Simulation summary

L12 FePt3 in Pm-3m
functional: r²SCAN
remark: not the ground state
total spin moment: 4.82 μB/formula unit

F₅K₂Ni in P4/mmm, No. 123
functional: r²SCAN
remark: the magnetic order is undecided
net magnetic moment: 0.00 μB per formula unit

Ca₃Ni₈Y in R3m, No. 160
functional: r²SCAN
remark: the magnetic order is undecided
magnetic moment: 1.38 μB/formula unit

GeSe₆Y₂Zr in P2₁/c, No. 14
functional: HSE06+D3
magnetic moment: 0.00 μB per formula unit

BaLaMn₂S₅ in P4/mmm, No. 123
functional: GGA-PBEsol
remark: other calculations of this phase find no net moment
total magnetic moment per formula unit: 8.48 μB

O₆OsPb₂Sc in C2/m, No. 12
functional: r²SCAN
magnetic moment: 0.00 μB/formula unit

Ba₂GaNbO₆ in Fm-3m, No. 225
functional: r²SCAN
magnetic moment: 0.00 μB per formula unit

α-BiFeO₃
functional: HSE
total magnetic moment: 0.00 μB per formula unit

Ba₃ClInO₄ in P-43m, No. 215
functional: r²SCAN
net moment: 0.00 μB/formula unit

MnO₃Se in Pnma, No. 62
functional: r2SCAN+U
total spin moment: 0.00 μB per formula unit

Ge₂Hf₃N₁₀Sc₄ in P-3m1, No. 164
functional: r²SCAN
net magnetic moment per f.u.: 0.00 Bohr magnetons

Ag2MgSiS4 in Pc
functional: r2SCAN+rVV10
net moment per formula unit: 0.00 μB

CoCuSc₂V₂ in P4/mmm, No. 123
functional: WC
remark: another spin order may be lower
total spin moment: 0.73 μB per formula unit

GeMnPa in C2/m, No. 12
functional: r²SCAN
total magnetic moment: 0.00 μB/formula unit

AlKSn₅ in C2, No. 5
functional: r2SCAN+rVV10
net magnetic moment: 0.00 μB/formula unit

D019 Fe₃Ga
functional: TM
magnetic moment: 6.62 μB per formula unit

Co4GeBi in P-6m2
functional: GGA-PBE
remark: another spin order may be lower
magnetic moment per formula unit: 2.02 μB

Fe₃Ge in Fm-3m, No. 225
functional: r²SCAN
magnetic moment: 6.85 μB per formula unit

O₅SnV₂ in C2/c, No. 15
functional: r2SCAN+U+rVV10
net moment: 4.0 μB/formula unit

CaCu₃O₁₂Ti₄ in Im-3, No. 204
functional: r2SCAN+U
total spin moment per formula unit: 0.00 μB

Ba₂O₆RuSn in P4/mmm, No. 123
functional: GGA-PBEsol
remark: not the ground state; doubtful: the run may have ended in a false, metastable or unconverged electronic or spin state
magnetic moment: 0.00 μB/formula unit

Al₂CoNi in R3m, No. 160
functional: GGA-PBE
remark: doubtful; another spin order may be lower
magnetic moment: 1.55 μB per formula unit

Ni₃Pd in Fm-3m, No. 225
functional: DFT-LDA
remark: another spin order may be lower
magnetic moment: 1.85 μB/formula unit

Cr₇Se₈ in C2/m, No. 12
functional: r²SCAN
magnetic moment per formula unit: 25.32 μB

IrO₄Sc in P2₁/c, No. 14
functional: r2SCAN+rVV10
net magnetic moment: 0.00 μB/formula unit

Br₂ClCuK in I4/mcm, No. 140
functional: r2SCAN+rVV10
remark: the magnetic order is undecided
total spin moment: 0.00 μB per formula unit

BCu₂GaS₄ in I-42m, No. 121
functional: r²SCAN
total magnetic moment: 0.00 μB/formula unit

Br₂IRbSn in P4/mbm, No. 127
functional: r2SCAN+rVV10
net moment per formula unit: 0.00 μB

HfSc₃Zn₈ in P3m1, No. 156
functional: r²SCAN
net magnetic moment: 2.10 μB/formula unit

BaBr₆Cs₂Mn in P-3m1, No. 164
functional: B1WC
remark: another spin order may be lower
net moment per formula unit: 5.0 μB

BeO₆Ta₂ in R32, No. 155
functional: r²SCAN
magnetic moment: 0.00 μB per formula unit

NiPd in R-3m, No. 166
functional: DFT-LDA
net moment: 1.06 μB/formula unit